DFT (LDA) run on Mg6TiNb2Pb3 (C2/m) (remark: doubtful: it includes the strain energy of another functional's geometry) finished: Mg2TiPb–Mg2NbPb mixing energy (P4/mmm endmembers as reference) = -2.848 meV/atom